Calculated properties

[PET-OMat-S (machine-learned potential)] intermetallic FePd3 (I4/mmm, No. 139): single-crystal elastic constant C44 = 91.25 GPa, polycrystalline Poisson's ratio ν (Hill average) = 0.316, longitudinal sound velocity v_l (polycrystalline) = 4.507 km s⁻¹, transverse acoustic velocity v_T in polycrystalline form = 2.337 km s⁻¹, Debye temperature from elastic constants = 317.9 K
[DFT (r2SCAN)] intermetallic Ir5Pt (Cmmm, No. 65), (100) face, 7.7 Å thick: workfunction = 5.66 eV
[hybrid DFT (HSE06)] hafnium zirconate (HfZrO4) (Pc, No. 7), nearest-neighbor Ta_Hf–Al_Zr pair, chemically ordered alloy (remark: the host may rearrange around Al_Zr–Ta_Hf(+2); the host may rearrange around Al_Zr(+1)): association energy (energy cost of separating the pair) for Fermi level at the host's own trapped hole's level = 0.10 eV
[r2SCAN+U] copper(II) hexafluorozirconate (CuZrF6) (I4/mmm, No. 139): EFG V_zz (Cu) = 31.8 ×10²¹ V/m², asymmetry parameter of the electric field gradient at Cu = 0.00, magnitude of C_Q(Cu) = 169 MHz, Cu NQR frequency ν_NQR (highest line) = 84.7 MHz, EFG V_zz (Zr) = 5.51 ×10²¹ V/m², asymmetry parameter of the electric field gradient at Zr = 0.00
[hybrid DFT (HSE06)] Na2YSbTe4 (P2/m): calculated lowest direct bandgap = 1.72 eV, calculated E_gap with SO coupling = 1.31 eV, calculated spin-orbit-corrected direct band-gap energy = 1.51 eV
[r2SCAN+rVV10] C3H10NO3P (P21, No. 4): 2p orbital population per O atom (occupied states) = 5.0, mean energy of the filled oxygen 2p states measured from the valence band edge = -2.35 eV, 2p orbital population per N atom (occupied states) = 4.0, mean energy of the filled nitrogen 2p states measured from the valence band edge = -6.38 eV
[hybrid DFT (HSE06)] NaLiUCl6 (sodium lithium uranium chloride) (P-31c, No. 163): calculated energy band gap = 3.30 eV
[DFT (r2SCAN)] intermetallic AgAuZn6 (R-3, No. 148): σ_abs/V for a small spherical nanoparticle in water at λ = 400–700 nm = 9.4 μm²/μm³, σ_abs/V for a small spherical nanoparticle in water at λ = 700–1350 nm = 3.6 μm²/μm³
[DFT (r2SCAN)] La4Cu2N (lanthanum copper nitride) (I4/mmm, No. 139): magnitude of C_Q(N) = 0.852 MHz, N NQR frequency ν_NQR (highest line) = 0.639 MHz
[r2SCAN + spin-orbit coupling] SnNa2As2Se6 (P-3, No. 147): hole-band spin splitting = 0.00 meV, valence-band spin-splitting coefficient α = 0.00 eV Å, energy separation of the spin-split conduction bands = 0.00 meV, conduction-band spin-splitting coefficient α = 0.00 eV Å
[Stillinger-Weber (force field)] Cd4SSeTe2 (R3m), +1% biaxial strain in the (0001) plane (remark: without LO-TO splitting): highest-frequency Γ mode without LO–TO splitting = 338 cm⁻¹
[r2SCAN + spin-orbit coupling] Ga2CuAsTe2 (I-4m2, No. 119), holes (remark: The undoped crystal's own electrons and holes change the coefficient by 10 μV/K or more up to 10¹⁹ per cm³ at 600 K and up to 10¹⁹ at 900 K, and the second set's often at heavier doping and lower temperature too. Those values, of which some even have their sign reversed, hang on the gap, and on giving electrons and holes the same relaxation time. r2SCAN usually makes a gap too narrow. HSE06 gives these bands a gap of 0.77 eV): peak relaxation-time-normalized power factor at room temperature with S at least 100 μV K⁻¹ in absolute value = 5.5 ×10¹⁰ W/(m K² s), peak relaxation-time-normalized power factor at 600 K with S at least 100 μV K⁻¹ in absolute value = 23 ×10¹⁰ W/(m K² s)
[rev-vdW-DF2] GdNO5H2 (P21, No. 4): cell length a = 6.318 angstrom, lattice parameter b = 3.724 angstrom, lattice parameter c = 7.729 angstrom, β = 96.52 deg
[r2SCAN + spin-orbit coupling] thortveitite (scandium pyrosilicate) (C2/m, No. 12), holes: Seebeck coefficient at room temperature and a carrier concentration of 1e+18 cm⁻³ = 710 μV/K, Seebeck coefficient at room temperature and a carrier concentration of 1e+19 cm⁻³ = 512 μV/K, Seebeck coefficient at room temperature and a carrier concentration of 1e+20 cm⁻³ = 316 μV/K, Seebeck coefficient at room temperature and a carrier concentration of 1e+21 cm⁻³ = 149 μV/K
[r2SCAN+U+rVV10] In2MnBr6Cl2 (C2/m, No. 12): ΔH_f = -1.09 eV atom⁻¹
[DFT (r2SCAN)] strontium selenate (SrSeO4) (I41/a, No. 88), temperature: 300: lattice contribution to the thermal conductivity at room temperature, maximized over direction (Boltzmann equation, r2SCAN functional) = 3.88 W m-1 K-1, directionally averaged lattice thermal conductivity κ_l at room temperature for a monoisotopic composition (Peierls–Boltzmann equation, r2SCAN) = 3.55 W m-1 K-1, relative weight of four-phonon processes in the scattering of heat-conducting phonons at room temperature (r2SCAN Boltzmann transport) = 7.6 %, mean free path above which phonons carry half of the heat at room temperature (Boltzmann transport, r²SCAN) = 13.3 nm, κ_L along a at room temperature (BTE, r2SCAN) = 3.88 W m-1 K-1, κ_lat,b (300 K, BTE, r2SCAN) = 3.88 W m-1 K-1
[r2SCAN+rVV10] MgCdS2 (magnesium cadmium sulfide) (Pna21, No. 33): magnetic moment per atom = 0.00 μB/atom
[DFT (r2SCAN)] ZrSbH (P-6m2, No. 187): EFG V_zz (Zr) = -0.28 ×10²¹ V/m², asymmetry parameter of the electric field gradient at Zr = 0.00, magnitude of C_Q(Zr) = 1.21 MHz, Zr NQR frequency ν_NQR (highest line) = 0.364 MHz, EFG V_zz (Sb) = 0.82 ×10²¹ V/m², asymmetry parameter of the electric field gradient at Sb = 0.00
[r2SCAN+rVV10] C14H20CoSi2 (P21): d_NN(C–H) = 1.08 angstrom, shortest C–C distance = 1.41 angstrom, d_NN(Si–C) = 1.87 angstrom, d_NN(Co–C) = 2.04 angstrom
[HSE06 + spin-orbit coupling] CaTaNbO6 (calcium tantalum niobium oxide) (P-31c, No. 163), electrons: Seebeck coefficient at room temperature and a carrier concentration of 1e+18 cm⁻³ = -702 μV/K, Seebeck coefficient at room temperature and a carrier concentration of 1e+19 cm⁻³ = -504 μV/K, Seebeck coefficient at room temperature and a carrier concentration of 1e+20 cm⁻³ = -309 μV/K, Seebeck coefficient at room temperature and a carrier concentration of 1e+21 cm⁻³ = -133 μV/K
[DFT (r2SCAN)] Zr3CBi (Cmcm, No. 63): EFG V_zz (C) = -0.21 ×10²¹ V/m², asymmetry parameter of the electric field gradient at C = 0.92, EFG V_zz (Bi) = -9.78 ×10²¹ V/m², asymmetry parameter of the electric field gradient at Bi = 0.52, magnitude of C_Q(Bi) = 99.8 MHz, Bi NQR frequency ν_NQR (highest line) = 16.3 MHz
[hybrid DFT (HSE06)] Ti3Mo3SnGe (titanium molybdenum tin germanide) (R3, No. 146): DOS near E_F (about ±0.2 eV) = 0.731 states/eV per atom
[r2SCAN+U] K2BaPuBr8 (P2/m): EFG V_zz (K) = 1.89 ×10²¹ V/m², asymmetry parameter of the electric field gradient at K = 0.05, magnitude of C_Q(K) = 2.76 MHz, K NQR frequency ν_NQR (highest line) = 1.38 MHz, EFG V_zz (Ba) = -13.3 ×10²¹ V/m², asymmetry parameter of the electric field gradient at Ba = 0.77
[DFT (r2SCAN)] intermetallic NbNi2 (Immm, No. 71): ΔH_f = -0.22 eV atom⁻¹